Gd2CBr2 in #164 was studied in r²SCAN+rVV10, where its Weiss constant θ equals 23 K.

SiGeSe2S2 in P1 (1 + 1 superlattice) was studied in DD-r²SCANH, where its calculated bandgap equals 3.54 eV.

2H-copper aluminum oxide in #194 (at a pressure of 4 GPa) was studied in DFT (PBEsol), where its lowest ω_opt(Γ) (< 0 if imaginary) equals 70.49 1/cm, its lattice thermal conductivity at 300 K, averaged over x, y and z equals 71.05 W/m·K, its 300 K lattice thermal conductivity (LTC) transverse to the c axis equals 65.19 W/m·K, its lattice thermal conductivity in the c direction at 300 K equals 82.76 W/m·K and its mean phonon thermal conductivity κ_ph at 300 K, excluding phonon-isotope scattering equals 72.11 W/m·K. In the lab, CuAlO2 (delafossite, R-3m) at ambient pressure shows a thermal conductivity of 3.5 W/(m K) (298 K) and a thermal conductivity of 3.5 W/(m K) (298 K, bulk material).

Within r²SCAN+rVV10, C28H32CdO9 in #5 is found to have an average Cd Bader charge of 1.38 e, an average H Bader charge of 0.16 e, an average C Bader charge of 0.17 e and an average O Bader charge of -1.24 e.

Within r²SCAN+U+rVV10, TlCoCrCl6 in #5 is found to have a nearest-neighbour Cr–Cl distance of 2.36 angstrom, a nearest-neighbour Co–Cl distance of 2.43 angstrom and a nearest-neighbour Tl–Cl distance of 3.14 angstrom.

Within r²SCAN+U, Sr3LaCu4O8 in #26 is found to have an average Bader volume of Sr of 16.4 Å³, an average Bader volume of La of 17.9 Å³, an average Bader volume of Cu of 12.8 Å³ and an average Bader volume of O of 13.0 Å³.

Within r2SCAN meta-GGA, Mg5ZrPd4 in #123 is found to have a shear modulus of elasticity of 30.5 GPa, an elastic modulus of 82.3 GPa, a Poisson ratio of 0.35, a density of 6.22 g cm⁻³, a modulus of hydrostatic compression of 91.1 GPa and an A^U of 3.9.

CaNi5Cu7 in #44 was studied in r2SCAN meta-GGA, where its V/N equals 12.4 Å³/atom.

Within r²SCAN with HSE06 band edges, O_{i} in calcium acid pyrophosphate in #15 (in the growth environment that most promotes this defect) is found to have a formation energy (charge +2, Fermi level at VBM) of 0.89 eV, a formation energy (charge +1, Fermi level at VBM) of 1.34 eV, a formation energy (charge 0, Fermi level at VBM) of 3.54 eV, a formation energy (charge -1, Fermi level at VBM) of 6.42 eV and a formation energy (charge -2, Fermi level at VBM) of 9.50 eV.

Within r²SCAN with HSE06 band edges, Hf on Li's site in Li2HfO3 in C2/c (site 4e at 0 0.24 0.25) (remark: further charges may be stable) is found to have a ZPL energy for hole capture by the +1 charge state of 4.90 eV, a Franck-Condon shift d_FC for capture of a hole by a center of charge +1 of 0.87 eV, an average vibrational quantum for hole capture by a center of charge +1 of 64 meV, a Huang–Rhys factor S (lower bound, hole capture, q = +1) of 13.6, a classical barrier ΔE_b for non-radiative hole capture in the +1 charge state of 4.67 eV and a PL peak position for radiative hole capture by the +1 charge state of 4.03 eV.

Within HSEsol, LaY3 in #187 is found to have a density of states within about 0.2 eV of the Fermi energy of 1.261 states/eV per atom and a Fermi velocity averaged over the Fermi surface of 3.009 10⁵ m/s.

Y3VO5(OH)3 in #11 (temperature: 300 K) was studied in r²SCAN+U, where its C_V equals 2.63 MJ/(m³ K).

Within r²SCAN+U, Eu2NbVO6 in #14 is found to have a vanadium 3d occupation number per atom of 3.2, a centre of gravity of the occupied V 3d states with respect to the top of the valence band of -2.36 eV, an oxygen 2p occupation number per atom of 4.9 and a centre of gravity of the occupied O 2p states with respect to the top of the valence band of -5.04 eV.

Within HSE06 hybrid DFT, Cd3HgSTe3 in P3m1 is found to have a calculated E_g^dir of 0.372 eV.

spinel CuCr2Se4 was studied in r2SCAN meta-GGA, where its average Cu Bader charge equals 0.50 e, its average Cr Bader charge equals 1.24 e and its average Se Bader charge equals -0.74 e.

Sc2AgTl in #225 was studied in r²SCAN+rVV10, where its V/N equals 21.1 Å³/atom.

SnHf2SiO8 in #71 was studied in DFT-LDA, where its calculated bandgap equals 2.10 eV.

Nb3Si(PO4)6 in #146 was studied in r2SCAN meta-GGA, where its VBM offset between the two spin channels equals 3.39 eV and its opposite-spin conduction band edge above the CBM equals 0.11 eV.

Within MS2, CaGeBr6 in Fm-3m (remark: doubtful: it includes the strain energy of another functional's geometry) is found to have a formation enthalpy of -0.96 eV per atom.

Rh4In3Al in #123 was studied in r2SCAN meta-GGA, where its reflectance at a wavelength of 450 nm equals 45 %, its reflectance at a wavelength of 550 nm equals 48 %, its reflectance at a wavelength of 633 nm equals 51 % and its reflectance at a wavelength of 650 nm equals 52 %.

Within MVS, PdAu2Sn4 in #166 (+3% strain along [0001], no Poisson relaxation) is found to have a density of states within about 0.2 eV of the Fermi energy of 0.385 states/eV per atom.

Rh12Ir3Cu in #123 was studied in r2SCAN meta-GGA, where its rhodium 4d occupation number per atom equals 8.2, its barycentre of the filled part of the Rh 4d band referenced to the Fermi energy equals -3.15 eV, its iridium 5d occupation number per atom equals 7.8, its barycentre of the filled part of the Ir 5d band referenced to the Fermi energy equals -3.63 eV, its copper 3d occupation number per atom equals 9.7 and its barycentre of the filled part of the Cu 3d band referenced to the Fermi energy equals -2.70 eV.

CrHBr4 in #15 was studied in r²SCAN+U+rVV10, where its EFG V_zz (Cr) equals -0.53 ×10²¹ V/m², its electric field gradient asymmetry η at the chromium nucleus equals 0.13, its absolute value of the nuclear quadrupole coupling constant of chromium equals 1.91 MHz, its highest nuclear quadrupole resonance frequency of chromium equals 0.959 MHz, its EFG V_zz (H) equals 0.47 ×10²¹ V/m² and its electric field gradient asymmetry η at the hydrogen nucleus equals 0.06.

LaCoCuGe2 in I-4m2 was studied in r2SCAN meta-GGA, where its shear modulus of elasticity equals 66.3 GPa, its elastic modulus equals 164 GPa, its Poisson ratio equals 0.23, its density equals 7.54 g cm⁻³, its modulus of hydrostatic compression equals 103 GPa and its A^U equals 0.31.

TiPd3Au in #2 was studied in r2SCAN meta-GGA, where its nearest-neighbour Ti–Pd distance equals 2.55 angstrom, its nearest-neighbour Pd–Au distance equals 2.72 angstrom and its nearest-neighbour Pd–Pd distance equals 2.73 angstrom.

Ba3NiSb2O9 in P63mc was studied in HSE06, corrected for spin-orbit coupling, where its calculated bandgap equals 2.49 eV.

Within r²SCAN+rVV10, LaAgSb in #194 is found to have a solar absorptance of an opaque sample of 54 %, a daylight transmittance of a 10 nm film of 24 %, a width of the photon-energy range with hyperbolic dispersion of 0.00 eV and a mean ε2 over 800–2500 nm (interband only, no Drude term) of 11.

BaSc4Ti22Tc24 in #123 was studied in r2SCAN meta-GGA, where its formation enthalpy equals -0.45 eV per atom.

Within r²SCAN with HSE06 band edges, C_{P} in RuAsP in #31 (in the growth environment that most promotes this defect) (remark: further charges may be stable) is found to have a formation energy for E_F in the middle of the band gap of 3.09 eV.

Within r2SCAN meta-GGA, MgNi3As2 in #12 is found to have an ε_2 at 0.5 eV excluding the intraband (Drude) term of 67, an ε_2 at 0.75 eV excluding the intraband (Drude) term of 50, an ε_2 at 1 eV excluding the intraband (Drude) term of 33, an ε_2 at 1.25 eV excluding the intraband (Drude) term of 28, an ε_2 at 1.5 eV excluding the intraband (Drude) term of 20 and an ε_2 at 2 eV excluding the intraband (Drude) term of 16.

Within r2SCAN meta-GGA, KPaO2S in #99 is found to have a density of states effective mass for electrons of 8.5 m_e, a conduction band effective density of states N_c at 300 K of 6.3e+20 cm^-3, a gap to the next-higher conduction band of 0.04 eV, a m_h* of 1.3 m_e, an effective hole mass for density of states calculations of 2.1 m_e and a hole effective density of states (Nv) at 300 K of 7.7e+19 cm^-3.

Within DFT-LDA, WNb in #11 (lattice parameters set to TaNb values) is found to have a density of states within about 0.2 eV of the Fermi energy of 0.784 states/eV per atom and a Fermi velocity averaged over the Fermi surface of 5.424 10⁵ m/s.